Simulation summary

At the DFT (r2SCAN) level, SrZnHf2N4 [Cmcm] shows a bulk over shear modulus of 1.60, a longitudinal sound speed of 5.92 km/s, a transverse sound speed of 3.46 km/s, a mean sound speed of 3.84 km/s, a Debye temperature of 486 K and a minimum lattice thermal conductivity of 1.3 W/(m K).
At the DFT (r2SCAN) level, LaRhPd2Ga4 [R-3m] (remark: metallic, and in good metals electrons carry most of the heat) shows a bulk over shear modulus of 2.47, a longitudinal sound speed of 4.46 km/s, a transverse sound speed of 2.28 km/s, a mean sound speed of 2.56 km/s, a Debye temperature of 291 K and a minimum lattice thermal conductivity of 0.74 W/(m K).
At the r2SCAN+rVV10 level, Ba2GeAsN [P2_1/m] shows a bulk over shear modulus of 1.99, a longitudinal sound speed of 3.73 km/s, a transverse sound speed of 2.05 km/s, a mean sound speed of 2.28 km/s, a Debye temperature of 228 K and a minimum lattice thermal conductivity of 0.49 W/(m K).
According to DFT (r2SCAN), PdAlF6 [P-1] has a bulk over shear modulus of 1.22, a longitudinal sound speed of 4.76 km/s, a transverse sound speed of 2.98 km/s, a mean sound speed of 3.28 km/s, a Debye temperature of 433 K and a minimum lattice thermal conductivity of 1.2 W/(m K).
According to DFT (r2SCAN), Tb3FeB7 [Cmcm] (remark: metallic, and in good metals electrons carry most of the heat) has a bulk over shear modulus of 1.18, a longitudinal sound speed of 6.71 km/s, a transverse sound speed of 4.23 km/s, a mean sound speed of 4.66 km/s, a Debye temperature of 615 K and a minimum lattice thermal conductivity of 1.7 W/(m K).
At the DFT (r2SCAN) level, NaTi5Se8 [C2/m] shows a bulk over shear modulus of 1.71, a longitudinal sound speed of 4.27 km/s, a transverse sound speed of 2.45 km/s, a mean sound speed of 2.72 km/s, a Debye temperature of 291 K and a minimum lattice thermal conductivity of 0.66 W/(m K).
At the DFT (r2SCAN) level, Pd2Ag5 [C2/m] (remark: metallic, and in good metals electrons carry most of the heat) shows a bulk over shear modulus of 3.25, a longitudinal sound speed of 4.02 km/s, a transverse sound speed of 1.88 km/s, a mean sound speed of 2.12 km/s, a Debye temperature of 247 K and a minimum lattice thermal conductivity of 0.67 W/(m K).
At the DFT (r2SCAN) level, Hf2Mn3Ni [R-3m] (remark: metallic, and in good metals electrons carry most of the heat) shows a bulk over shear modulus of 1.23, a longitudinal sound speed of 4.77 km/s, a transverse sound speed of 2.98 km/s, a mean sound speed of 3.29 km/s, a Debye temperature of 393 K and a minimum lattice thermal conductivity of 0.96 W/(m K).
According to DFT (r2SCAN), Ni3TeSe [P2_1/m] (remark: metallic, and in good metals electrons carry most of the heat) has a bulk over shear modulus of 2.15, a longitudinal sound speed of 4.16 km/s, a transverse sound speed of 2.23 km/s, a mean sound speed of 2.49 km/s, a Debye temperature of 294 K and a minimum lattice thermal conductivity of 0.76 W/(m K).
At the DFT (r2SCAN) level, Ba2Mg6Si3 [P-62m] (remark: metallic, and in good metals electrons carry most of the heat) shows a bulk over shear modulus of 1.34, a longitudinal sound speed of 5.42 km/s, a transverse sound speed of 3.32 km/s, a mean sound speed of 3.66 km/s, a Debye temperature of 368 K and a minimum lattice thermal conductivity of 0.76 W/(m K).
According to DFT (r2SCAN), LaMg3Ni [P2_1/m] (remark: metallic, and in good metals electrons carry most of the heat) has a bulk over shear modulus of 2.64, a longitudinal sound speed of 4.18 km/s, a transverse sound speed of 2.10 km/s, a mean sound speed of 2.35 km/s, a Debye temperature of 247 K and a minimum lattice thermal conductivity of 0.58 W/(m K).
According to DFT (r2SCAN), K2LaNb5O15 [P4/mbm] has a bulk over shear modulus of 1.85, a longitudinal sound speed of 7.68 km/s, a transverse sound speed of 4.31 km/s, a mean sound speed of 4.79 km/s, a Debye temperature of 598 K and a minimum lattice thermal conductivity of 1.6 W/(m K).
According to DFT (r2SCAN), ScCrN2 [R-3m] has a bulk over shear modulus of 1.28, a longitudinal sound speed of 9.67 km/s, a transverse sound speed of 5.99 km/s, a mean sound speed of 6.60 km/s, a Debye temperature of 913 K and a minimum lattice thermal conductivity of 2.6 W/(m K).
According to DFT (r2SCAN), Ba3Bi2O8 [R-3m] has a bulk over shear modulus of 3.27, a longitudinal sound speed of 3.79 km/s, a transverse sound speed of 1.77 km/s, a mean sound speed of 1.99 km/s, a Debye temperature of 223 K and a minimum lattice thermal conductivity of 0.58 W/(m K).
According to r2SCAN+rVV10, BaCa2P2 [P-3m1] has a bulk over shear modulus of 1.75, a longitudinal sound speed of 5.02 km/s, a transverse sound speed of 2.86 km/s, a mean sound speed of 3.18 km/s, a Debye temperature of 303 K and a minimum lattice thermal conductivity of 0.61 W/(m K).
At the DFT (r2SCAN) level, Al2GeSe [I-42d] shows a bulk over shear modulus of 1.77, a longitudinal sound speed of 5.54 km/s, a transverse sound speed of 3.14 km/s, a mean sound speed of 3.49 km/s, a Debye temperature of 362 K and a minimum lattice thermal conductivity of 0.80 W/(m K).
At the r2SCAN+rVV10 level, Ba2La2Sb2O [I4/mmm] (remark: metallic, and in good metals electrons carry most of the heat) shows a bulk over shear modulus of 2.04, a longitudinal sound speed of 3.72 km/s, a transverse sound speed of 2.02 km/s, a mean sound speed of 2.26 km/s, a Debye temperature of 211 K and a minimum lattice thermal conductivity of 0.43 W/(m K).
At the DFT (r2SCAN) level, MnRuIrAl [F-43m] (remark: metallic, and in good metals electrons carry most of the heat) shows a bulk over shear modulus of 1.69, a longitudinal sound speed of 5.96 km/s, a transverse sound speed of 3.43 km/s, a mean sound speed of 3.81 km/s, a Debye temperature of 477 K and a minimum lattice thermal conductivity of 1.3 W/(m K).
According to DFT (r2SCAN), Cu5GaAl2 [I4/mmm] (remark: metallic, and in good metals electrons carry most of the heat) has a bulk over shear modulus of 3.14, a longitudinal sound speed of 5.26 km/s, a transverse sound speed of 2.49 km/s, a mean sound speed of 2.80 km/s, a Debye temperature of 359 K and a minimum lattice thermal conductivity of 1.1 W/(m K).
According to DFT (r2SCAN), Ba6PdAu [R-3] (remark: metallic, and in good metals electrons carry most of the heat) has a bulk over shear modulus of 1.81, a longitudinal sound speed of 2.26 km/s, a transverse sound speed of 1.27 km/s, a mean sound speed of 1.42 km/s, a Debye temperature of 113 K and a minimum lattice thermal conductivity of 0.19 W/(m K).
According to DFT (r2SCAN), LaIrSi2 [Cmcm] (remark: metallic, and in good metals electrons carry most of the heat) has a bulk over shear modulus of 2.32, a longitudinal sound speed of 4.95 km/s, a transverse sound speed of 2.59 km/s, a mean sound speed of 2.90 km/s, a Debye temperature of 321 K and a minimum lattice thermal conductivity of 0.78 W/(m K).
At the DFT (r2SCAN) level, LaMgZn [Pmma] (remark: metallic, and in good metals electrons carry most of the heat) shows a bulk over shear modulus of 2.20, a longitudinal sound speed of 3.63 km/s, a transverse sound speed of 1.93 km/s, a mean sound speed of 2.16 km/s, a Debye temperature of 218 K and a minimum lattice thermal conductivity of 0.48 W/(m K).
At the r2SCAN+rVV10 level, GePO3F [P2_1/c] shows a bulk over shear modulus of 1.12, a longitudinal sound speed of 3.88 km/s, a transverse sound speed of 2.48 km/s, a mean sound speed of 2.72 km/s, a Debye temperature of 335 K and a minimum lattice thermal conductivity of 0.84 W/(m K).
At the DFT (r2SCAN) level, Ba2Si3O8 [P2_1] shows a bulk over shear modulus of 1.80, a longitudinal sound speed of 5.25 km/s, a transverse sound speed of 2.96 km/s, a mean sound speed of 3.30 km/s, a Debye temperature of 392 K and a minimum lattice thermal conductivity of 0.99 W/(m K).
At the r2SCAN+rVV10 level, Ba6PdSe5 [C2/m] shows a bulk over shear modulus of 1.74, a longitudinal sound speed of 3.66 km/s, a transverse sound speed of 2.08 km/s, a mean sound speed of 2.32 km/s, a Debye temperature of 210 K and a minimum lattice thermal conductivity of 0.40 W/(m K).
At the DFT (r2SCAN) level, LaNi4In [Cmmm] (remark: metallic, and in good metals electrons carry most of the heat) shows a bulk over shear modulus of 2.39, a longitudinal sound speed of 4.83 km/s, a transverse sound speed of 2.50 km/s, a mean sound speed of 2.80 km/s, a Debye temperature of 332 K and a minimum lattice thermal conductivity of 0.87 W/(m K).
According to DFT (r2SCAN), Co5Ni3 [Cmmm] (remark: metallic, and in good metals electrons carry most of the heat) has a bulk over shear modulus of 2.93, a longitudinal sound speed of 5.89 km/s, a transverse sound speed of 2.85 km/s, a mean sound speed of 3.21 km/s, a Debye temperature of 434 K and a minimum lattice thermal conductivity of 1.3 W/(m K).
At the DFT (r2SCAN) level, SrTaAsO6 [P312] shows a bulk over shear modulus of 2.19, a longitudinal sound speed of 5.48 km/s, a transverse sound speed of 2.92 km/s, a mean sound speed of 3.26 km/s, a Debye temperature of 407 K and a minimum lattice thermal conductivity of 1.1 W/(m K).
At the DFT (r2SCAN) level, Mg6PdSn [P4/mmm] (remark: metallic, and in good metals electrons carry most of the heat) shows a bulk over shear modulus of 2.12, a longitudinal sound speed of 4.87 km/s, a transverse sound speed of 2.62 km/s, a mean sound speed of 2.92 km/s, a Debye temperature of 320 K and a minimum lattice thermal conductivity of 0.76 W/(m K).
At the DFT (r2SCAN) level, InAlN2 [Pmc2_1] shows a bulk over shear modulus of 2.02, a longitudinal sound speed of 7.20 km/s, a transverse sound speed of 3.93 km/s, a mean sound speed of 4.39 km/s, a Debye temperature of 559 K and a minimum lattice thermal conductivity of 1.5 W/(m K).
According to DFT (r2SCAN), Ti3Ir2Cu [Cmmm] (remark: metallic, and in good metals electrons carry most of the heat) has a bulk over shear modulus of 2.82, a longitudinal sound speed of 5.26 km/s, a transverse sound speed of 2.58 km/s, a mean sound speed of 2.90 km/s, a Debye temperature of 353 K and a minimum lattice thermal conductivity of 0.97 W/(m K).
According to r2SCAN+rVV10, La6RhSe3S2 [C2/m] (remark: metallic, and in good metals electrons carry most of the heat) has a bulk over shear modulus of 2.18, a longitudinal sound speed of 4.38 km/s, a transverse sound speed of 2.34 km/s, a mean sound speed of 2.61 km/s, a Debye temperature of 259 K and a minimum lattice thermal conductivity of 0.56 W/(m K).